Simulation summary

MoTe2 (space group P-3m1)
functional: vdW-DF3-opt2
unit cell volume (9 atoms): 225.7 Å³

La4P5Th (space group I4/m, no. 87)
functional: r²SCAN+rVV10
cell volume V: 540.4 Å³
number of formula units Z: 2

Be2PoTe (space group P-4m2, no. 115)
functional: r2SCAN
unit cell volume: 95.64 Å³
number of atoms in the cell: 4

CuGa5Ru4 (space group P4/mmm, no. 123)
functional: r2SCAN
conventional cell volume: 134.4 Å³
number of atoms in the cell: 10

C4K3N4O2Tc (space group P-1, no. 2)
functional: r²SCAN+rVV10
unit cell volume: 259.0 Å³
number of formula units Z: 1

SiSnTe3 (space group C2/m, no. 12)
functional: PBEsol
unit cell volume (Z = 4): 651.9 Å³
volume per atom: 32.59 Å³

Hf5Al3C (space group P63/mcm)
functional: r2SCAN
volume of the unit cell: 324.4 Å³
number of formula units Z: 2

Au4Ti (space group Pnma, no. 62)
functional: r2SCAN
volume of the conventional unit cell: 339.9 Å³
number of formula units Z: 4

Al2As4BGa (space group R3m, no. 160)
functional: PET-OMat-S (machine-learned potential)
conventional cell volume (hexagonal axes): 509.1 Å³
number of atoms in the cell: 24
volume per atom: 21.21 Å³

GeN2O8Sr (space group C2/m, no. 12)
functional: PBEsol
unit cell volume: 258.3 Å³
number of atoms in the cell: 24

As2O51Th27 (space group I-4m2, no. 119)
functional: r2SCAN
unit cell volume (Z = 2): 2461 Å³

Al2N4ScY (space group I-4m2, no. 119)
functional: MACE-MPA-0+D3(BJ) (machine-learned potential)
volume of the conventional unit cell (16 atoms): 172.9 Å³